Calculated properties

crystal	symmetry	system	theory	remark	result
CaLaAuCu	Amm2	on the lattice of CaLaPdCu	HSE	-	density of states N(E) averaged over approximately EF ± 0.2 eV 0.604 states/eV per atom; Fermi-surface average of vF 3.771 10⁵ m/s
ZrGa₂/Si(110) Schottky junction	-	-	r²SCAN	-	interface energy per unit area 0.82 J m-2
cubic WPt₁₂(001) surface	Im3̄	7.4-Å-thick slab	r²SCAN+D3(BJ)	-	density of states N(E) averaged over approximately EF ± 0.2 eV 1.050 states/eV per atom
cubic Ba₂EuReO₆(111) surface	Fm3̄m	top layer Ba, then 3 O and, on the other side, top layer Eu, then Ba	r²SCAN	-	averaged surface energy E_surf 1.03 J m-2; average of the principal surface stresses (mean of both faces, tension positive) 2.0 N/m
monoclinic Zr₄Mo₂C₃P₃	C2/c	-	r²SCAN	-	electron occupation of the 4d subshell per zirconium atom 2.9; electron occupation of the 4d subshell per molybdenum atom 5.1; centroid of the occupied Mo 4d PDOS (EF = 0) -3.44 eV; electron occupation of the 2p subshell per carbon atom 3.2; centroid of the occupied C 2p PDOS (EF = 0) -4.02 eV; electron occupation of the 3p subshell per phosphorus atom 3.7
tetragonal Fe₇Ir	I4/mmm	neutral vacancy on the iron sublattice (site 3 of 3), 32 atoms/cell	GGA-PBEsol	-	density of states N(E) averaged over approximately EF ± 0.4 eV 0.995 states/eV per atom; DOS spin polarization near EF 13.41 %; net μ_spin per cell 65.72 μ_B; highest spin magnetic moment among all atomic sites 2.489 μ_B
cubic Ca₆Ir₇Al₁₆	Fm3̄m	-	r²SCAN	-	L* 76; CIE 1976 a* coordinate -1; b* 24; CIE 1976 a,b chroma 24
monoclinic calcium pyrovanadate (Ca₂V₂O₇)	C2/m	vacancy on the oxygen sublattice, 2c site (0, 0, 0.5)	r²SCAN with HSE06 band edges	further charges may be stable	(2+/+) thermodynamic transition level above the valence band edge 3.41 eV; (2+/+) thermodynamic transition level below the conduction band edge 1.37 eV
orthorhombic Ce₃PuO₈	Cmmm	-	r²SCAN	-	conduction-band effective mass 7.20 mₑ
monoclinic Y₄C₇	P2₁/c	hole transport	HSE06 + SOC	-	maximum power factor divided by relaxation time at 600 K with a Seebeck coefficient magnitude of at least 100 μV/K 13 ×10¹⁰ W/(m K² s)
tetragonal CaY₃Si₈	P4̄m2	-	r²SCAN	-	Si–Si nearest-neighbor distance 2.28 angstrom; dNN(Y–Si) 3.02 angstrom; dNN(Ca–Si) 3.04 angstrom
monoclinic TiSn₃O₅	P2/c	-	r²SCAN+rVV10	-	calculated density 5.92 g/cm3; energy above the convex hull of competing phases 39 meV/atom; E_coh 5.35 eV atom⁻¹
FeCrTe4	P2/m	-	r²SCAN+rVV10	-	net spin moment 0.00 μB per atom
Pt2Zn	Pmma	(101) surface	r²SCAN	-	specific surface energy 1.60 J m-2
CaCu3Rh4O12	Im-3	-	r²SCAN	-	magnetic transition temperature from mean-field theory (MFT) 63 K; asymptotic Curie temperature 63 K; energy span of the magnon dispersion 215 meV
MgCdScN	P2/m	-	GGA-PBEsol	-	density of states N(E) averaged over approximately EF ± 0.4 eV 0.724 states/eV per atom
monoclinic SrAu₂(SO₄)₄	C2/m	-	r²SCAN	-	E above hull 0.0 meV/atom; E_coh 4.23 eV atom⁻¹; calculated density 4.09 g/cm3; ΔHf (incl. SOC) -1.374 eV atom⁻¹
CeTi2O6	C2/c	-	r²SCAN	-	mh at 2° to the (001) plane normal 2.4 mₑ; hole mass along the b-axis 5.0 mₑ; hole effective mass mh* at 2° from [100] 5.2 mₑ
C4H6N6O	Cc	-	r²SCAN+rVV10	-	splitting of the top two valence bands 0.00 eV
monoclinic Bi₂VSe₄	C2/m	-	r²SCAN+rVV10	-	VBM offset between the two spin channels 1.11 eV; width of the fully spin-polarized energy window above the CBM 0.02 eV
cubic Cs₂MnPdBr₆	Fm3̄m	-	r²SCAN+U+rVV10	-	dNN(Mn–Br) 2.65 angstrom; dNN(Pd–Br) 2.67 angstrom; dNN(Cs–Br) 3.76 angstrom
tetragonal ordered Hf₀.₅Ti₀.₅Ir	P4/mmm	-	r²SCAN	-	incompressibility 231 GPa
tetragonal Ru₂AlSi	P4/mmm	-	r²SCAN	-	ρλ figure of merit along the worst transport axis 9.57 ×10⁻¹⁶ Ω m²
wolframite-type nickel molybdate	-	chromium-for-nickel substitution, 1 out of 4	r²SCAN+rVV10	not the ground state	energy of substitution -2.22 eV